CuIrSiS4 (Imma, #74)
functional: DFT-r2SCAN
energy offset between the first and second valence bands: 0.00 eV

Ba5Sb2OS (P4/mmm, #123)
functional: r2SCAN+rVV10
energy offset between the first and second valence bands: 0.00 eV

Mg(H2PO4)2·4H2O (P-1, #2)
functional: r2SCAN+rVV10
energy offset between the first and second valence bands: 0.01 eV

K2SmYO4 (P2/m)
functional: DFT-r2SCAN
energy offset between the first and second valence bands: 0.00 eV

RaZrO3 (Pm-3m, #221)
functional: DFT-r2SCAN
energy offset between the first and second valence bands: 0.00 eV

BaAgP (I41md, #109)
functional: r2SCAN+rVV10
energy offset between the first and second valence bands: 0.28 eV

KZnBr3·2H2O (P21/c, #14)
functional: DFT-r2SCAN
energy offset between the first and second valence bands: 0.00 eV

Rb2AuBrF8 (Immm, #71)
functional: DFT-r2SCAN
energy offset between the first and second valence bands: 0.54 eV

C6H16F4N2Si (P21, #4)
functional: r2SCAN+rVV10
energy offset between the first and second valence bands: 0.00 eV

Ra(BF4)Cl (Pmn21)
functional: DFT-r2SCAN
energy offset between the first and second valence bands: 0.00 eV

Cs2BaCl4 (Pbam, #55)
functional: r2SCAN+rVV10
energy offset between the first and second valence bands: 0.00 eV

C8H6AgNO2 (P21/c, #14)
functional: r2SCAN+rVV10
energy offset between the first and second valence bands: 0.00 eV

C24H16Cu2FeI4N8 (P-1, #2)
functional: r2SCAN+rVV10
energy offset between the first and second valence bands: 0.18 eV

C2H6KNO4S2 (P21/c)
functional: r2SCAN+rVV10
energy offset between the first and second valence bands: 0.00 eV

TiHSeCl (R3m, #160)
functional: r2SCAN+rVV10
energy offset between the first and second valence bands: 0.54 eV

BiVO4 (C2)
functional: DFT-r2SCAN
energy offset between the first and second valence bands: 0.34 eV